crystal & symmetry & theory & maximum spin moment within an atomic sphere [μB] \\
\hline
YUS4 & C2/m & r²SCAN+rVV10 & 1.19 \\